Calculated properties

Crystal  Symmetry  Functional  Remark  Result
yttrium oxyfluoride (0001)/magnesium silicide (111)  -  r2SCAN+rVV10 with HSE06 band edges  -  valence offset (film less substrate) -5.27 eV; conduction offset (film less substrate) 0.85 eV
AsCaMg2N  P4/mmm  DFT-r2SCAN  -  distance to the next valence band 0.00 eV
PmSe4Tl2Y  P2/m  DFT-HSE06  4f levels left out  calculated least direct gap 1.78 eV; calculated band gap with spin-orbit coupling 1.61 eV; calculated least direct gap with spin-orbit coupling 1.74 eV
melt-quenched amorphous B49N21H30 (at.%, mass density 2.651 g cm⁻³)  -  r2SCAN+rVV10  a learned potential made the glass; the glass is under strong stress  harmonic heat capacity (100 K) 0.117 J/(g K); harmonic heat capacity (150 K) 0.293 J/(g K); harmonic heat capacity (200 K) 0.506 J/(g K); harmonic heat capacity (250 K) 0.732 J/(g K); harmonic heat capacity (300 K) 0.953 J/(g K); harmonic heat capacity (400 K) 1.34 J/(g K)